Calculated properties

r2SCAN+U run on YCoF7 in P21/c finished: mean Bader basin volume (Y) = 11.8 Å³, mean Bader basin volume (Co) = 6.1 Å³, mean Bader basin volume (F) = 13.5 Å³
r²SCAN run on BaSrPt2O6 in Amm2, with the lattice vectors of BaCaPt2O6 (remark: doubtful) finished: static dielectric constant = 12.3
MS2 run on Pb3Nb2O8 in R-3m, with the lattice vectors of Ba3Nb2O8 finished: electron effective mass = 1.61 m_e
HSE06 + SOC run on AgScF4 in P21/c, valence-band holes finished: Seebeck coefficient at 900 K (doping 1e+18 per cm³) = 799 μV/K, Seebeck coefficient at 900 K (doping 1e+19 per cm³) = 601 μV/K, Seebeck coefficient at 900 K (doping 1e+20 per cm³) = 403 μV/K, Seebeck coefficient at 900 K (doping 1e+21 per cm³) = 208 μV/K
r2SCAN+U run on FexZn1−xTa2O6 (x = 0.5) in P42/mnm, disordered solid solution finished: formation energy = -2.88 eV/atom
optPBE-vdW run on BeO in Fm-3m finished: bulk modulus = 239 GPa [experimental value: BeO (P63mc): bulk modulus 240 GPa]
SevenNet-l3i5 (machine-learned potential) run on Ti6VMoC4 in R3m finished: bulk modulus = 177 GPa
r2SCAN+U shifted to the HSE06 gap run on MgMnO3 in R-3 finished: refractive index at long wavelengths = 2.23, electronic permittivity = 4.98, refractive index at 589 nm = 2.33, birefringence at long wavelengths = 0.101, birefringence at 589 nm = 0.118, Abbe number = 16
r²SCAN run on LaRhCu in Imma finished: bulk modulus = 110 GPa
r²SCAN run on Co4Ni4Pt5 in I4/m finished: electrons per atom (filled shells, Co 3d) = 7.6, band centre from the Fermi level (filled shells, Co 3d) = -2.93 eV, electrons per atom (filled shells, Ni 3d) = 8.8, band centre from the Fermi level (filled shells, Ni 3d) = -2.19 eV, electrons per atom (filled shells, Pt 5d) = 9.0, band centre from the Fermi level (filled shells, Pt 5d) = -3.92 eV
r2SCAN+rVV10 run on C15H12BrNO2S in P-1 finished: electron density of states mass = 7.2 m_e, effective density of conduction states at 300 K = 4.9e+20 per cm³, distance to the next conduction band = 0.10 eV, hole mass = 8.5 m_e, hole density of states mass = 7.6 m_e, effective density of valence states at 300 K = 5.2e+20 per cm³
r²SCAN run on NbRuSb half-Heusler, (1 1 0) face, NbRuSb-terminated, with NbRuSb beneath finished: filled surface states above valence top = 0.11 eV, empty surface states below conduction bottom = 0.32 eV, tensile surface stress averaged over directions = 2.1 N/m
r2SCAN+U run on VF3 in R-3c finished: density = 3.58 g/cm³ [experimental value: density 3360 kg/m³ (rhombohedral)]
r²SCAN run on DyCo4B4 in P42/nmc finished: states at the Fermi level per eV per atom of its element (Dy 5d) = 0.29, states at the Fermi level per eV per atom of its element (Co 3d) = 0.55, states at the Fermi level per eV per atom of its element (B 2p) = 0.17
r2SCAN+U run on Na2InCrO4 in P2/m finished: electron density of states mass = 0.41 m_e, effective density of conduction states at 300 K = 6.6e+18 per cm³, distance to the next conduction band of its spin = 0.18 eV, hole mass = 9.4 m_e, hole density of states mass = 13 m_e, effective density of valence states at 300 K = 1.2e+21 per cm³
SCAN+rVV10 run on Lu2NbVO8 in I-4m2 finished: formation energy = -3.36 eV/atom